{"formula": "BaMg2Pt", "sg": "Cmcm", "xc": "PBE", "unit-cell volume [Å³]": 432.8, "number of atoms in the cell": 16, "volume per atom [Å³]": 27.05}
{"formula": "FeB-type TiSi", "sg": "Pnma", "xc": "PBEsol", "cell volume V (8 atoms) [Å³]": 116.4}
{"formula": "Ca2Bi2(PO4)3Cl", "sg": "P1", "xc": "r2SCAN+rVV10", "cell volume V (Z = 1) [Å³]": 305.4, "volume per atom [Å³]": 15.27}
{"formula": "Be4SeO3", "sg": "P-43m", "xc": "r2SCAN+D4", "cell volume (Z = 1) [Å³]": 72.67}
{"formula": "Nb5Al2C3", "sg": "R-3m", "xc": "PBE", "unit cell volume (hexagonal axes) [Å³]": 423.2, "number of formula units Z": 3}
{"formula": "Ni9ZnSb2", "sg": "P4/mmm", "xc": "PBEsol", "conventional cell volume [Å³]": 142.9, "number of formula units Z": 1}
{"formula": "LiNiO2", "sg": "C2", "xc": "r2SCAN+U", "volume of the unit cell (24 atoms) [Å³]": 197.5}
{"formula": "RbN2", "sg": "I4/mmm", "xc": "MACE-MPA-0 (machine-learned potential)", "cell volume (6 atoms) [Å³]": 142.3, "volume per atom [Å³]": 23.71}
{"formula": "hexagonal Ni3N", "xc": "r²SCAN", "volume of the conventional unit cell (Z = 2) [Å³]": 77.10}
{"formula": "Ru3WO8", "sg": "Immm", "xc": "HSE12", "unit cell volume [Å³]": 254.0, "number of formula units Z": 2, "volume per atom [Å³]": 10.58}
{"formula": "alpha-Cr", "xc": "HSEsol", "cell volume (2 atoms) [Å³]": 27.10, "volume per atom [Å³]": 13.55}
{"formula": "ScPtBi", "sg": "F-43m", "xc": "PBEsol", "conventional cell volume (12 atoms) [Å³]": 268.2}